Computed values

CaAuAs in P-6m2 by MACE-MPA-0 (machine-learned potential) => unit cell volume (3 atoms) 69.14 Å³, volume per atom 23.05 Å³
Be2Au in Fd-3m by DFT-r2SCAN => unit cell volume (Z = 8) 262.8 Å³
InSn in Pm-3m by DFT-PBE => unit cell volume 56.70 Å³, number of atoms in the cell 2, volume per atom 28.35 Å³
Ge2TeS in P4/mmm by DFT-r2SCAN => unit cell volume 93.54 Å³, number of formula units Z 1, volume per atom 23.39 Å³
Ta2W2Ir in I4/mmm by DFT-HSE06 => unit cell volume 163.2 Å³, number of formula units Z 2
BiCuAgPd in P3m1 by DFT-PBEsol => unit cell volume 73.37 Å³, number of formula units Z 1
NiMn3 in Pm-3m by rMS-RPBEl (remark: doubtful) => unit cell volume 41.41 Å³, number of atoms in the cell 4
Ti3Na2O7 in P2_1/m by DFT-r2SCAN => unit cell volume (Z = 2) 289.4 Å³
Ba3CoN2O in P4/mmm by SevenNet-0 (machine-learned potential) => unit cell volume 154.2 Å³, number of formula units Z 1
PdPtSe4 in P-1 by r2SCAN+D3(BJ) => unit cell volume 121.2 Å³, number of formula units Z 1
Al3K3Sb4 in Pnna by DFT-r2SCAN => unit cell volume (Z = 4) 1361 Å³
Sc6Ga3Al in P21/m by DFT-r2SCAN => unit cell volume (20 atoms) 398.8 Å³